Crystal & Space group & Theory & Result \\
\hline
K2BrCl & P-6m2 & r²SCAN & unit cell volume (4 atoms) 167.5 Å³ \\
selenium & #152 & PBE+D3(BJ) & conventional cell volume (3 atoms) 72.55 Å³; volume per atom 24.18 Å³ \\
Si$_6$TcTi$_2$ & #21 & r²SCAN & cell volume 242.3 Å³; number of formula units Z 2 \\
Sc4Zr3NbN8 & R-3m & r²SCAN & volume of the conventional unit cell (hexagonal axes, 48 atoms) 552.0 Å³ \\